β-TiBr3 (space group P63/mcm) | r2SCAN+U+rVV10 | hole mass (in the ab plane) 14 m_e | hole mass (along c) 1.0 m_e